Computed values

## PtTiZrS$_{6}$ [P3m1, #156]
rVV10 results
unit-cell volume: 186.6 Å³
number of formula units Z: 1
volume per atom: 20.73 Å³

## rock-salt MgO
MACE-MPA-0+D3(BJ) (machine-learned potential) results
volume of the conventional unit cell: 74.63 Å³
number of formula units Z: 4
volume per atom: 9.329 Å³

## YC2 [P6/mmm]
r2SCAN results
unit cell volume (3 atoms): 32.81 Å³

## NbRb$_{2}$CsSe$_{3}$Te [Cm, #8]
HSE06 results
conventional cell volume (Z = 2): 651.4 Å³

## InAgCs$_{4}$H$_{8}$ [Cmmm, #65]
PET-OMAD-S (machine-learned potential) results
unit-cell volume (28 atoms): 684.3 Å³

## Br [Fmmm, #69]
rev-vdW-DF2 results
remark: doubtful: it relaxed to a cell whose proportions differ from the given one's by over 8%
cell volume: 262.0 Å³
number of atoms in the cell: 8

## NiCo$_{2}$Mo$_{3}$Si$_{3}$ [P3m1, #156]
r2SCAN results
unit cell volume: 127.2 Å³
number of atoms in the cell: 9

## ZnMgTi$_{2}$Lu$_{4}$N$_{2}$ [I4/mmm, #139]
HSE06 results
conventional cell volume: 366.4 Å³
number of formula units Z: 2
volume per atom: 18.32 Å³

## LiTlZrF6 [P312]
MACE-MPA-0 (machine-learned potential) results
unit-cell volume (9 atoms): 165.4 Å³
volume per atom: 18.38 Å³

## AgPt$_{2}$RhBa$_{8}$ [P2/m, #10]
r2SCAN results
cell volume (12 atoms): 537.1 Å³
volume per atom: 44.76 Å³

## Gd2YMg3AuGa2 [Amm2]
r2SCAN results
unit cell volume (18 atoms): 410.6 Å³

## TlNiSc$_{2}$ [P4/mmm, #123]
AM05 results
unit cell volume: 75.25 Å³
number of atoms in the cell: 4

## AlZn$_{2}$LiSe$_{4}$ [I-4, #82]
OFR2 results
volume of the unit cell: 357.5 Å³
number of formula units Z: 2

## CuMg$_{7}$O$_{8}$ [R-3m, #166]
PBEsol results
cell volume V (hexagonal axes): 447.9 Å³
number of atoms in the cell: 48

## Zn$_{2}$MgN$_{2}$ [Pmna, #53]
r2SCAN results
cell volume V (Z = 4): 234.6 Å³
volume per atom: 11.73 Å³

## CdZn$_{3}$Ca$_{2}$Se$_{4}$Te$_{2}$ [P1, #1]
MACE-MPA-0+D3(BJ) (machine-learned potential) results
cell volume: 314.5 Å³
number of atoms in the cell: 12